Cu2HgGeSe2S2 in C2, no. 5, N_Se, in the growth limit that most favours this defect; r2SCAN with HSE06 band edges; ΔE_f(q = 0) with the Fermi energy at the VBM: 3.25 eV; ΔE_f(q = -1) with the Fermi energy at the VBM: 3.27 eV
CdS in P6_3mc, no. 186, Co_Cd, 2b position, (x, y, z) = (1/3, 2/3, 0.17), growth chemical potentials giving the defect its lowest E_form; r2SCAN+rVV10 with HSE06 band edges (remark: further charges may be stable); ΔE_f(q = +3) with the Fermi energy at the VBM: 0.83 eV; ΔE_f(q = +1) with the Fermi energy at the VBM: -0.05 eV; ΔE_f(q = 0) with the Fermi energy at the VBM: 0.18 eV; ΔE_f(q = -1) with the Fermi energy at the VBM: 2.77 eV
rhombohedral Ca3SiO5 in R3m, no. 160, O_i, in the growth limit that most favours this defect; r2SCAN with HSE06 band edges (remark: further charges may be stable; The perfect crystal gains by a distortion that a defect or a carrier set off in another calculation, so it is probably unstable at 0 K, and these numbers are for the undistorted form); ΔE_f(q = 0) with the Fermi energy at the VBM: 1.51 eV; ΔE_f(q = -1) with the Fermi energy at the VBM: 3.83 eV; ΔE_f(q = -2) with the Fermi energy at the VBM: 5.67 eV
ordered Ga0.5Al1.5O3 in R-3, no. 148, F_O, 18f site at (0.0, 0.31, 0.13), most favorable growth conditions for the defect; r2SCAN with HSE06 band edges (remark: further charges may be stable); ΔE_f(q = +1) with the Fermi energy at the VBM: -2.95 eV; ΔE_f(q = 0) with the Fermi energy at the VBM: 2.91 eV; ΔE_f(q = -1) with the Fermi energy at the VBM: 10.30 eV
MgCdZn2Te4 in I-42m, no. 121, N_Te, in the growth limit that most favours this defect; r2SCAN+rVV10 with HSE06 band edges; ΔE_f(q = 0) with the Fermi energy at the VBM: 2.93 eV; ΔE_f(q = -1) with the Fermi energy at the VBM: 3.00 eV
Rb4ThMo4O16 in C2/c, no. 15, N_O, 8f site at (0.06, 0.44, 0.37), most favorable growth conditions for the defect; r2SCAN with HSE06 band edges (remark: further charges may be stable); ΔE_f(q = +3) with the Fermi energy at the VBM: -0.20 eV; ΔE_f(q = +2) with the Fermi energy at the VBM: 0.04 eV; ΔE_f(q = +1) with the Fermi energy at the VBM: 1.30 eV; ΔE_f(q = 0) with the Fermi energy at the VBM: 3.49 eV; ΔE_f(q = -1) with the Fermi energy at the VBM: 5.51 eV
ZnInPS in R3m, no. 160, In_Zn, in the growth limit that most favours this defect; r2SCAN with HSE06 band edges; ΔE_f(q = +1) with the Fermi energy at the VBM: -0.98 eV; ΔE_f(q = -1) with the Fermi energy at the VBM: 2.15 eV
Si2ON2 in Cmc21, interstitial Ti, in the growth that favours it most; r2SCAN with HSE06 band edges; ΔE_f(q = +3) with the Fermi energy at the VBM: -3.47 eV; ΔE_f(q = +2) with the Fermi energy at the VBM: -2.53 eV; ΔE_f(q = 0) with the Fermi energy at the VBM: 5.86 eV; ΔE_f(q = -1) with the Fermi energy at the VBM: 10.95 eV; ΔE_f(q = -3) with the Fermi energy at the VBM: 22.79 eV; ΔE_f(q = -4) with the Fermi energy at the VBM: 29.77 eV
Ga2AlSb3 in I-4m2, no. 119, Al_Ga, in the growth limit that most favours this defect; r2SCAN+rVV10 with HSE06 band edges; ΔE_f(q = 0) with the Fermi energy at the VBM: 0.03 eV
chalcopyrite MgSnAs2, Sn_i, in the growth limit that most favours this defect; r2SCAN+rVV10 with HSE06 band edges (remark: further charges may be stable); ΔE_f(q = +2) with the Fermi energy at the VBM: 1.17 eV; ΔE_f(q = +1) with the Fermi energy at the VBM: 2.02 eV; ΔE_f(q = 0) with the Fermi energy at the VBM: 3.08 eV
Mg2PN3 in Cmc2_1, no. 36, Nd_Mg, in the growth limit that most favours this defect; r2SCAN with HSE06 band edges; ΔE_f(q = +1) with the Fermi energy at the VBM: -0.15 eV; ΔE_f(q = 0) with the Fermi energy at the VBM: 3.88 eV; ΔE_f(q = -1) with the Fermi energy at the VBM: 7.99 eV; ΔE_f(q = -2) with the Fermi energy at the VBM: 13.22 eV; ΔE_f(q = -3) with the Fermi energy at the VBM: 17.84 eV
ordered Sc0.25Al0.75N in Cm, no. 8, V_N, Wyckoff 2a (0.3, 0, 0.29), at the chemical potential limit that most favors the defect; r2SCAN with HSE06 band edges (remark: further charges may be stable); ΔE_f(q = -3) with the Fermi energy at the VBM: 17.54 eV